Calculated properties

Calculations on monoclinic dicopper tin trisulfide (space group Cm, #8) with GGA-PBEsol yield a unit cell volume (24 atoms) of 471.4 Å³.